Computed values

[BEEF-vdW] Rb5RhSeO2 (space group P4/mmm, No. 123): unit-cell volume (Z = 1) = 310.9 Å³, volume per atom = 34.54 Å³
[GGA-PBEsol] Ba3SrLa4N4Se4 (space group P1, No. 1): unit-cell volume = 457.7 Å³, number of formula units Z = 1, volume per atom = 28.61 Å³
[DFT-LDA] MgFe2B2 (space group I4/mmm, No. 139) (remark: not the ground state): unit-cell volume = 95.02 Å³, number of formula units Z = 2
[r2SCAN+rVV10] LuTeBr (space group Pmmn, No. 59): unit-cell volume = 197.1 Å³, number of atoms in the cell = 6
[r2SCAN+D3(BJ)] PtNO2F6 (space group Cmmm, No. 65): unit-cell volume = 249.0 Å³, number of formula units Z = 2
[r2SCAN meta-GGA] Y5Mg3 (space group P4/mmm, No. 123): unit-cell volume = 235.2 Å³, number of atoms in the cell = 8
[r2SCAN+U] SrV3O7 (space group Pmmn, No. 59): unit-cell volume = 298.5 Å³, number of formula units Z = 2
[r2SCAN meta-GGA] Ba9La2Ti12O36 (space group P3m1): unit-cell volume (59 atoms) = 759.3 Å³
[PET-OMat-S (machine-learned potential)] EuTi2Ir2 (space group I4/mmm, No. 139): unit-cell volume (Z = 2) = 199.5 Å³, volume per atom = 19.95 Å³
[GGA-PBEsol] Ti3VC2Si2 (space group P3m1): unit-cell volume (Z = 1) = 97.23 Å³
[GGA-PBE] Zr4C3N (space group R-3m, No. 166): unit-cell volume (hexagonal axes, 24 atoms) = 308.7 Å³
[r2SCAN meta-GGA] TbHoN2 (space group R-3m): unit-cell volume (hexagonal axes, Z = 3) = 175.3 Å³, volume per atom = 14.61 Å³
[r2SCAN meta-GGA] CsCu5Se3 (space group Pmma): unit-cell volume (Z = 2) = 370.8 Å³
[r2SCAN+rVV10] ordered RbI0.25Cl0.75 (space group Im-3m, No. 229): unit-cell volume (16 atoms) = 529.0 Å³, volume per atom = 33.06 Å³
[GGA-PBEsol] Fe4Ni (space group Fmmm, No. 69): unit-cell volume = 216.7 Å³, number of atoms in the cell = 20, volume per atom = 10.84 Å³
[r2SCAN+U] NiCr2TiO6 (space group R3, No. 146): unit-cell volume (hexagonal axes) = 297.3 Å³, number of atoms in the cell = 30, volume per atom = 9.910 Å³